Computed values

Calculations on titanium diphosphide (TiP2) (I4/mcm) with r2SCAN yield a Vzz at the Ti nucleus of 0.10 ×10²¹ V/m², an asymmetry parameter of the electric field gradient at Ti of 0.00, an abs(CQ) for Ti of 0.623 MHz, a maximum titanium nuclear quadrupole resonance (NQR) frequency of 0.134 MHz, a Vzz at the P nucleus of 4.73 ×10²¹ V/m² and an asymmetry parameter of the electric field gradient at P of 0.75.

With r2SCAN+rVV10, we obtain for BaAu4As2 (C2/m) a Vzz at the Ba nucleus of -9.37 ×10²¹ V/m², an asymmetry parameter of the electric field gradient at Ba of 0.04, an abs(CQ) for Ba of 53.5 MHz, a maximum barium nuclear quadrupole resonance (NQR) frequency of 26.7 MHz, a Vzz at the As nucleus of 17.6 ×10²¹ V/m² and an asymmetry parameter of the electric field gradient at As of 0.23.

Calculations on Sr2Ag3RuO6 (C2/m) with r2SCAN yield a Vzz at the Sr nucleus of 8.27 ×10²¹ V/m², an asymmetry parameter of the electric field gradient at Sr of 0.07, an abs(CQ) for Sr of 61.0 MHz, a maximum strontium nuclear quadrupole resonance (NQR) frequency of 10.2 MHz, a Vzz at the Ru nucleus of 3.68 ×10²¹ V/m² and an asymmetry parameter of the electric field gradient at Ru of 0.00.

Calculations on olivine Mn2GeS4 with r2SCAN yield a Vzz at the Ge nucleus of -2.14 ×10²¹ V/m², an asymmetry parameter of the electric field gradient at Ge of 0.51, an abs(CQ) for Ge of 10.2 MHz and a maximum germanium nuclear quadrupole resonance (NQR) frequency of 1.66 MHz.

Calculations on copper hydroxyfluoride (Cu(OH)F) (P21/c) with r2SCAN+U+rVV10 yield a Vzz at the F nucleus of 5.83 ×10²¹ V/m² and an asymmetry parameter of the electric field gradient at F of 0.51.

Calculations on Sc4PdAgGa2 (R-3m) with r2SCAN yield a Vzz at the Ga nucleus of 0.18 ×10²¹ V/m², an asymmetry parameter of the electric field gradient at Ga of 0.00, an abs(CQ) for Ga of 0.757 MHz and a maximum gallium nuclear quadrupole resonance (NQR) frequency of 0.379 MHz.

Calculations on Ca2LaSb2 (P-3m1) with r2SCAN+rVV10 yield a Vzz at the La nucleus of 0.26 ×10²¹ V/m², an asymmetry parameter of the electric field gradient at La of 0.00, an abs(CQ) for La of 1.32 MHz, a maximum lanthanum nuclear quadrupole resonance (NQR) frequency of 0.283 MHz, a Vzz at the Ca nucleus of 0.28 ×10²¹ V/m² and an asymmetry parameter of the electric field gradient at Ca of 0.00.

Calculations on YScPd4Zn2 (R-3m) with r2SCAN yield a Vzz at the Zn nucleus of 3.63 ×10²¹ V/m², an asymmetry parameter of the electric field gradient at Zn of 0.00, an abs(CQ) for Zn of 10.7 MHz and a maximum zinc nuclear quadrupole resonance (NQR) frequency of 3.21 MHz.

With r2SCAN+rVV10, we obtain for C14H10O6S (P21/m) a Vzz at the S nucleus of 0.83 ×10²¹ V/m², an asymmetry parameter of the electric field gradient at S of 0.94, an abs(CQ) for S of 1.40 MHz and a maximum sulfur nuclear quadrupole resonance (NQR) frequency of 0.794 MHz.

With r2SCAN+U+rVV10, we obtain for K2TlTiBr6 (P-1) a Vzz at the Ti nucleus of 8.29 ×10²¹ V/m², an asymmetry parameter of the electric field gradient at Ti of 0.28, an abs(CQ) for Ti of 49.5 MHz and a maximum titanium nuclear quadrupole resonance (NQR) frequency of 10.5 MHz.

With r2SCAN, we obtain for Nb3Rh2In3 (P-62m) a Vzz at the In nucleus of -10.7 ×10²¹ V/m², an asymmetry parameter of the electric field gradient at In of 0.38, an abs(CQ) for In of 200 MHz and a maximum indium nuclear quadrupole resonance (NQR) frequency of 32.9 MHz.

Calculations on LaAgZn (Imm2) with r2SCAN yield a Vzz at the Ag nucleus of 11.6 ×10²¹ V/m², an asymmetry parameter of the electric field gradient at Ag of 0.13, a Vzz at the Zn nucleus of 2.92 ×10²¹ V/m², an asymmetry parameter of the electric field gradient at Zn of 0.07, an abs(CQ) for Zn of 8.61 MHz and a maximum zinc nuclear quadrupole resonance (NQR) frequency of 2.58 MHz.

With r2SCAN, we obtain for La6PdGe2 (P-62m) a Vzz at the Pd nucleus of 5.05 ×10²¹ V/m², an asymmetry parameter of the electric field gradient at Pd of 0.00, an abs(CQ) for Pd of 80.6 MHz, a maximum palladium nuclear quadrupole resonance (NQR) frequency of 24.2 MHz, a Vzz at the Ge nucleus of 0.65 ×10²¹ V/m² and an asymmetry parameter of the electric field gradient at Ge of 0.00.

With r2SCAN, we obtain for MgAu5Al (P4/mmm) a Vzz at the Mg nucleus of 0.02 ×10²¹ V/m², a Vzz at the Al nucleus of 1.09 ×10²¹ V/m², an asymmetry parameter of the electric field gradient at Al of 0.00, an abs(CQ) for Al of 3.85 MHz and a maximum aluminum nuclear quadrupole resonance (NQR) frequency of 1.15 MHz.

With r2SCAN, we obtain for CaPt4Si2 (P42/mnm) a Vzz at the Ca nucleus of 2.19 ×10²¹ V/m², an asymmetry parameter of the electric field gradient at Ca of 0.43, an abs(CQ) for Ca of 2.16 MHz, a maximum calcium nuclear quadrupole resonance (NQR) frequency of 0.454 MHz, a Vzz at the Si nucleus of 2.14 ×10²¹ V/m² and an asymmetry parameter of the electric field gradient at Si of 0.41.

With r2SCAN, we obtain for Li2Ac3OsO9 (P-3m1) a Vzz at the Li nucleus of 0.02 ×10²¹ V/m².